First-principles data

Task: estimate the r2SCAN meta-GGA result for tetragonal VRh4Zn2In in P4/mmm, no. 123.
Answer: cell volume 113.0 Å³, number of formula units Z 1 and volume per atom 14.12 Å³

Q: What does r²SCAN0 give for hexagonal GdAgGe in P-62m, no. 189?
A: The cell volume is 190.2 Å³ and the number of atoms in the cell is 9.